formula & space group & theory & result \\
\hline
Li₃Co₄O₈ & R-3m, rhombohedral & HSE06 hybrid DFT & largest unsigned sphere-projected magnetic moment among cobalt sites 1.01 μB \\
ScMgAg₄ & C2/m, monoclinic & r2SCAN meta-GGA & Sc-site Vzz -1.46 ×10²¹ V/m²; η of the EFG at Sc 1; magnitude of e²qQ/h at the Sc site 7.77 MHz; highest zero-field quadrupole resonance frequency of the Sc nuclei 1.49 MHz; Mg-site Vzz -0.59 ×10²¹ V/m²; η of the EFG at Mg 0.04 \\
Sr₂YFeO₅ & Cmc2₁, orthorhombic & r2SCAN+U & modulus of rigidity 55.6 GPa; modulus of elasticity in tension 140 GPa; Poisson's ratio (μ) 0.26; crystallographic density Dx 5.13 g/cc; bulk modulus B 92.8 GPa; universal anisotropy index A^U 0.39 \\
Mg₅In₆Bi & Immm, orthorhombic & r2SCAN meta-GGA & modulus of rigidity 9.7 GPa; modulus of elasticity in tension 27.1 GPa; Poisson's ratio (μ) 0.40; crystallographic density Dx 5.89 g/cc; bulk modulus B 45.9 GPa; universal anisotropy index A^U 1.2 \\